| Crystal | Symmetry | Method | in-plane m$_{e}$* [m0] | DOS effective mass m$_{d}$* of the conduction band [m0] | Effective density of states in the conduction band at 300 K [per cm³] | Energy separation to the next conduction band of the same spin [eV] | Energy distance to the bottom of the conduction band of opposite spin [eV] | m$_{h}$* [m0] |
|---|---|---|---|---|---|---|---|---|
| Cu$_{2}$U$_{3}$O$_{8}$(CO$_{3}$)$_{2}$(OH)$_{2}$·4H$_{2}$O | P$\bar{1}$ | r²SCAN+rVV10 | 19 | 15 | 1.4e+21 | 0.00 | 0.05 | 10 |